CaZnOS (space group P63mc) by r²SCAN → vib. entropy (50 K) 8.0 J/(mol K), vib. entropy (100 K) 29.2 J/(mol K), vib. entropy (200 K) 71.2 J/(mol K), vib. entropy (298 K) 103.6 J/(mol K), vib. entropy (600 K) 168.0 J/(mol K), vib. entropy (1000 K) 217.6 J/(mol K)
Mg2In2Te5 (space group P-3m1) by r2SCAN+rVV10 → vib. entropy (50 K) 78.3 J/(mol K), vib. entropy (100 K) 176.4 J/(mol K), vib. entropy (200 K) 309.6 J/(mol K), vib. entropy (298 K) 395.1 J/(mol K), vib. entropy (600 K) 549.0 J/(mol K), vib. entropy (1000 K) 662.4 J/(mol K)
HfSc2MnS6 (space group R3) by r²SCAN → vib. entropy (50 K) 24 J/(mol K), vib. entropy (100 K) 86 J/(mol K), vib. entropy (200 K) 205 J/(mol K), vib. entropy (298 K) 291 J/(mol K), vib. entropy (600 K) 457 J/(mol K), vib. entropy (1000 K) 582 J/(mol K)
Ni2P2Se3S3 (space group P1) by r2SCAN+rVV10 → vib. entropy (50 K) 25 J/(mol K), vib. entropy (100 K) 88 J/(mol K), vib. entropy (200 K) 202 J/(mol K), vib. entropy (298 K) 285 J/(mol K), vib. entropy (600 K) 448 J/(mol K), vib. entropy (1000 K) 573 J/(mol K)
BiIn2RuO8 (space group Cmmm) by r²SCAN → vib. entropy (50 K) 18 J/(mol K), vib. entropy (100 K) 64 J/(mol K), vib. entropy (200 K) 162 J/(mol K), vib. entropy (298 K) 246 J/(mol K), vib. entropy (600 K) 427 J/(mol K), vib. entropy (1000 K) 574 J/(mol K)
Zr2Pd2InSb (space group I-42d) by r²SCAN → vib. entropy (50 K) 18.6 J/(mol K), vib. entropy (100 K) 70.2 J/(mol K), vib. entropy (200 K) 154.2 J/(mol K), vib. entropy (298 K) 210.0 J/(mol K), vib. entropy (600 K) 312.0 J/(mol K), vib. entropy (1000 K) 388.2 J/(mol K)
ZrHfMg2N4 (space group P2/m) by r²SCAN → vib. entropy (50 K) 5.6 J/(mol K), vib. entropy (100 K) 28.0 J/(mol K), vib. entropy (200 K) 85.6 J/(mol K), vib. entropy (298 K) 140.0 J/(mol K), vib. entropy (600 K) 259.2 J/(mol K), vib. entropy (1000 K) 356.8 J/(mol K)
perovskite GaHoO3 by r²SCAN → vib. entropy (50 K) 6.5 J/(mol K), vib. entropy (100 K) 24.0 J/(mol K), vib. entropy (200 K) 64.0 J/(mol K), vib. entropy (298 K) 99.0 J/(mol K), vib. entropy (600 K) 175.0 J/(mol K), vib. entropy (1000 K) 236.0 J/(mol K)
La4NS3Cl3 (space group P63mc) by r²SCAN → vib. entropy (50 K) 50 J/(mol K), vib. entropy (100 K) 140 J/(mol K), vib. entropy (200 K) 283 J/(mol K), vib. entropy (298 K) 381 J/(mol K), vib. entropy (600 K) 564 J/(mol K), vib. entropy (1000 K) 703 J/(mol K)
TmPtSb (space group F-43m) by r²SCAN → vib. entropy (50 K) 16.2 J/(mol K), vib. entropy (100 K) 48.3 J/(mol K), vib. entropy (200 K) 93.6 J/(mol K), vib. entropy (298 K) 122.1 J/(mol K), vib. entropy (600 K) 173.7 J/(mol K), vib. entropy (1000 K) 211.8 J/(mol K)
ZnNaHSe (space group R-3m) by r²SCAN → vib. entropy (50 K) 15.2 J/(mol K), vib. entropy (100 K) 44.8 J/(mol K), vib. entropy (200 K) 88.8 J/(mol K), vib. entropy (298 K) 119.2 J/(mol K), vib. entropy (600 K) 179.2 J/(mol K), vib. entropy (1000 K) 226.8 J/(mol K)
FeSeO3F (space group P21/c) by r2SCAN+U → vib. entropy (50 K) 8.4 J/(mol K), vib. entropy (100 K) 31.8 J/(mol K), vib. entropy (200 K) 81.0 J/(mol K), vib. entropy (298 K) 122.4 J/(mol K), vib. entropy (600 K) 212.4 J/(mol K), vib. entropy (1000 K) 285.0 J/(mol K)
Ga2CoGd (space group Cmmm) by r²SCAN → vib. entropy (50 K) 17.2 J/(mol K), vib. entropy (100 K) 53.6 J/(mol K), vib. entropy (200 K) 109.6 J/(mol K), vib. entropy (298 K) 146.4 J/(mol K), vib. entropy (600 K) 214.4 J/(mol K), vib. entropy (1000 K) 264.8 J/(mol K)
1T-TaSe2 (space group P-3m1) by r2SCAN+rVV10 → vib. entropy (50 K) 12.0 J/(mol K), vib. entropy (100 K) 37.2 J/(mol K), vib. entropy (200 K) 78.3 J/(mol K), vib. entropy (298 K) 105.9 J/(mol K), vib. entropy (600 K) 156.9 J/(mol K), vib. entropy (1000 K) 194.7 J/(mol K)
rock-salt PbSe by r2SCAN+rVV10 → vib. entropy (50 K) 23.2 J/(mol K), vib. entropy (100 K) 50.0 J/(mol K), vib. entropy (200 K) 82.2 J/(mol K), vib. entropy (298 K) 101.6 J/(mol K), vib. entropy (600 K) 136.2 J/(mol K), vib. entropy (1000 K) 161.6 J/(mol K); vs observed: standard entropy 24.5 cal/(mol K) (NaCl type, 298 K)
IrSbP (space group P21/c) by r²SCAN → vib. entropy (50 K) 5.4 J/(mol K), vib. entropy (100 K) 22.8 J/(mol K), vib. entropy (200 K) 57.0 J/(mol K), vib. entropy (298 K) 82.2 J/(mol K), vib. entropy (600 K) 131.4 J/(mol K), vib. entropy (1000 K) 168.9 J/(mol K)
Cs2PO3F (space group Pnma) by r²SCAN → vib. entropy (50 K) 46.9 J/(mol K), vib. entropy (100 K) 102.9 J/(mol K), vib. entropy (200 K) 175.0 J/(mol K), vib. entropy (298 K) 225.4 J/(mol K), vib. entropy (600 K) 328.3 J/(mol K), vib. entropy (1000 K) 411.6 J/(mol K)
Sr2MgSb2 (space group Cmc21) by r2SCAN+rVV10 → vib. entropy (50 K) 32.5 J/(mol K), vib. entropy (100 K) 85.5 J/(mol K), vib. entropy (200 K) 159.5 J/(mol K), vib. entropy (298 K) 206.5 J/(mol K), vib. entropy (600 K) 292.0 J/(mol K), vib. entropy (1000 K) 355.5 J/(mol K)
ZnPSeS2 (space group C2/m) by r2SCAN+rVV10 → vib. entropy (50 K) 18.5 J/(mol K), vib. entropy (100 K) 53.0 J/(mol K), vib. entropy (200 K) 110.5 J/(mol K), vib. entropy (298 K) 152.0 J/(mol K), vib. entropy (600 K) 233.0 J/(mol K), vib. entropy (1000 K) 295.5 J/(mol K)
NiTeO4 (space group Imma) by r2SCAN+U → vib. entropy (50 K) 6.6 J/(mol K), vib. entropy (100 K) 23.4 J/(mol K), vib. entropy (200 K) 64.2 J/(mol K), vib. entropy (298 K) 102.6 J/(mol K), vib. entropy (600 K) 190.8 J/(mol K), vib. entropy (1000 K) 263.4 J/(mol K)
BaAl2O7B2 (space group R32) by r²SCAN → vib. entropy (50 K) 23 J/(mol K), vib. entropy (100 K) 66 J/(mol K), vib. entropy (200 K) 145 J/(mol K), vib. entropy (298 K) 212 J/(mol K), vib. entropy (600 K) 367 J/(mol K), vib. entropy (1000 K) 503 J/(mol K)
RbLaSeS (space group R3m) by r2SCAN+rVV10 → vib. entropy (50 K) 24.0 J/(mol K), vib. entropy (100 K) 65.6 J/(mol K), vib. entropy (200 K) 124.4 J/(mol K), vib. entropy (298 K) 162.4 J/(mol K), vib. entropy (600 K) 230.8 J/(mol K), vib. entropy (1000 K) 281.6 J/(mol K)
Rb2Se2O7 (space group C2/c) by r²SCAN → vib. entropy (50 K) 56 J/(mol K), vib. entropy (100 K) 129 J/(mol K), vib. entropy (200 K) 235 J/(mol K), vib. entropy (298 K) 315 J/(mol K), vib. entropy (600 K) 477 J/(mol K), vib. entropy (1000 K) 609 J/(mol K)
Cr4InNiS8 (space group F-43m) by r²SCAN → vib. entropy (50 K) 21 J/(mol K), vib. entropy (100 K) 87 J/(mol K), vib. entropy (200 K) 232 J/(mol K), vib. entropy (298 K) 349 J/(mol K), vib. entropy (600 K) 575 J/(mol K), vib. entropy (1000 K) 750 J/(mol K)
CrSr2BaO5 (space group I4/mcm) by r2SCAN+U → vib. entropy (50 K) 21.6 J/(mol K), vib. entropy (100 K) 75.6 J/(mol K), vib. entropy (200 K) 171.9 J/(mol K), vib. entropy (298 K) 242.1 J/(mol K), vib. entropy (600 K) 384.3 J/(mol K), vib. entropy (1000 K) 495.0 J/(mol K)
GeO2 (space group I-4m2) by r²SCAN → vib. entropy (50 K) 6.0 J/(mol K), vib. entropy (100 K) 17.1 J/(mol K), vib. entropy (200 K) 39.3 J/(mol K), vib. entropy (298 K) 57.9 J/(mol K), vib. entropy (600 K) 100.2 J/(mol K), vib. entropy (1000 K) 135.6 J/(mol K); vs observed: GeO2 (phase not stated): standard entropy 55.3 J/(mol K) (298 K)
tetragonal FeSi2 by r²SCAN → vib. entropy (50 K) 1.2 J/(mol K), vib. entropy (100 K) 9.3 J/(mol K), vib. entropy (200 K) 35.1 J/(mol K), vib. entropy (298 K) 57.9 J/(mol K), vib. entropy (600 K) 105.0 J/(mol K), vib. entropy (1000 K) 142.2 J/(mol K); vs observed: FeSi2 (β-lebeauite, Cmce): standard entropy 13.3 cal/(mol K) (298 K)
Zn2(BO3)(OH) (space group P21) by r²SCAN → vib. entropy (50 K) 12.8 J/(mol K), vib. entropy (100 K) 41.6 J/(mol K), vib. entropy (200 K) 95.2 J/(mol K), vib. entropy (298 K) 140.0 J/(mol K), vib. entropy (600 K) 242.4 J/(mol K), vib. entropy (1000 K) 331.2 J/(mol K)
MgAs2Se4 (space group R-3m) by r2SCAN+rVV10 → vib. entropy (50 K) 36.4 J/(mol K), vib. entropy (100 K) 103.6 J/(mol K), vib. entropy (200 K) 204.4 J/(mol K), vib. entropy (298 K) 269.5 J/(mol K), vib. entropy (600 K) 388.5 J/(mol K), vib. entropy (1000 K) 477.4 J/(mol K)
Ba2PdAs2O8 (space group C2/m) by r²SCAN → vib. entropy (50 K) 35 J/(mol K), vib. entropy (100 K) 103 J/(mol K), vib. entropy (200 K) 220 J/(mol K), vib. entropy (298 K) 311 J/(mol K), vib. entropy (600 K) 503 J/(mol K), vib. entropy (1000 K) 660 J/(mol K)
SnHgCu2Te3Se (space group Cm) by r2SCAN+rVV10 → vib. entropy (50 K) 70.4 J/(mol K), vib. entropy (100 K) 158.4 J/(mol K), vib. entropy (200 K) 278.4 J/(mol K), vib. entropy (298 K) 354.4 J/(mol K), vib. entropy (600 K) 491.2 J/(mol K), vib. entropy (1000 K) 592.8 J/(mol K)
MoO2-type TcO2 by r²SCAN → vib. entropy (50 K) 1.5 J/(mol K), vib. entropy (100 K) 8.1 J/(mol K), vib. entropy (200 K) 27.9 J/(mol K), vib. entropy (298 K) 46.8 J/(mol K), vib. entropy (600 K) 90.3 J/(mol K), vib. entropy (1000 K) 126.3 J/(mol K)